Computed values

* Sc₂S₃ [C2/m], Er_Sc, 2d position, fractional coordinates 0, 0.5, 0.5, optimal growth conditions for forming this defect: r²SCAN with HSE06 band edges defect formation enthalpy with the Fermi energy at midgap 0.03 eV
* Mn₁₂Ge₅ [I4/m]: r²SCAN G 39 GPa, tensile modulus 99 GPa